Q: What does HSE06 + spin-orbit coupling give for the In$_{0.75}$Ga$_{0.25}$As$_{0.875}$Sb$_{0.125}$/Al$_{0.125}$Ga$_{0.875}$As$_{0.1875}$Sb$_{0.8125}$ heterojunction, pseudomorphic on InP(001)?
A: The conduction band offset ΔE$_c$ (positive if lower in the first layer) is 0.893 eV, the valence band offset ΔE$_v$ (positive if lower in the second layer) is -0.361 eV, the calculated band gap of the first layer is 0.271 eV and the calculated band gap of the second layer is 0.803 eV.

Q: What does HSE06 + spin-orbit coupling give for GaAs/In0.4375Ga0.5625P on Al0.25Ga0.75As(001)?
A: The conduction band offset ΔE$_c$ (positive if lower in the first layer) is 0.192 eV, the valence band offset ΔE$_v$ (positive if lower in the second layer) is 0.459 eV, the calculated band gap of the first layer is 1.295 eV and the calculated band gap of the second layer is 1.945 eV.